Calculations on HoMnSi [Pnma] with r²SCAN (remark: 4f moments left out) yield a log moment slope with log volume of 0.71 and a hydrostatic bulk modulus of 86.4 GPa.

Calculations on BaFePtP2 [F222] (-3% uniaxial deformation along [110]) with CHGNet 0.3.0 (machine-learned potential) yield an energy relative to the unstrained cell of 1.200 meV/atom and a uniaxial stress, positive in tension of -1.089 GPa.

Calculations on Ta4C2AsP [P-6m2] with r²SCAN yield a bulk modulus of 242 GPa.

With HSE06, we obtain for Pt5Zn [Cmmm] a volume of 14.9 Å³/atom.

Calculations on AuS2Cl2 [P-1] with r2SCAN+rVV10 yield a nearest neighbours (S–S) of 1.96 Å and a nearest neighbours (Au–Cl) of 2.30 Å.

Calculations on VTaMoMn [P42/mmc] with SevenNet-l3i5 (machine-learned potential) yield an elastic constant C44 of 49.84 GPa, a Poisson's ratio (Hill average) of 0.402, a longitudinal speed of sound in a polycrystal of 5.071 km/s, a transverse speed of sound in a polycrystal of 2.056 km/s and an elastic Debye temperature of 283.4 K.

Calculations on RuBiSb [P21/c] with r2SCAN shifted to the HSE06 gap yield a calculated onset above band gap of 0.46 eV, an onset of direct absorption at 10 per μm of 1.02 eV, a direct absorption at 589 nm of 30 per μm and an efficiency of an ideal solar cell 0.5 μm thick by direct absorption of 5.3 %.

With r2SCAN with HSE06 band edges, we obtain for a S atom occupying a F lattice site in SrMgF4 [Cmc21] (Wyckoff site 4a, (x, y, z) = (0, 0.08, 0.57), atomic chemical potentials minimizing the defect formation energy) (remark: further charges may be stable) a formation energy with Fermi level in mid gap of 2.44 eV.

Calculations on Zr9O2N4 [P-3c1] with r²SCAN yield a plasma energy of 2.7 eV, a root mean square Fermi speed of 0.34 ×10⁶ m/s, a states of both spins at Fermi level of 0.35 per eV per atom, an electron phonon coupling lambda of 0.42, a transport electron phonon coupling of 0.44 and a phonon energy below which half of the transport coupling lies of 23 meV.

With LDA, we obtain for LiMnBi [P4/nmm] (with the lattice vectors of LiMnSb) a density of states within about 0.2 eV of the Fermi level of 0.795 states/eV per atom, a spin polarisation near the Fermi level of -33.58 %, a largest spin moment on one atom of 3.361 μB, a magnetocrystalline anisotropy (positive for an easy axis) of -0.031 meV/atom, a magnetocrystalline anisotropy per volume (positive for an easy axis) of -0.237 MJ/m³ and an orbital moment of the most magnetic element of 0.097 μB.

With r2SCAN with HSE06 band edges, we obtain for a Ge antisite on the Li site in Li4GeO4 [Cmcm] (site multiplicity 8, Wyckoff letter e, coordinates 0.16 0 0) (remark: further charges may be stable) a transition level above valence band (+3/+1) of 2.46 eV, a transition level below conduction band (+3/+1) of 3.74 eV, a transition level above valence band (+1/0) of 4.92 eV, a transition level below conduction band (+1/0) of 1.28 eV, a transition level above valence band (0/-1) of 5.12 eV and a transition level below conduction band (0/-1) of 1.07 eV.

With r2SCAN+rVV10, we obtain for C12H21F2NO3S [P21] an electron density of states mass of 9.6 m_e, an effective density of conduction states at 300 K of 7.4e+20 per cm³, a distance to the next conduction band of 0.00 eV, a hole mass of 35 m_e, a hole density of states mass of 17 m_e and an effective density of valence states at 300 K of 1.7e+21 per cm³.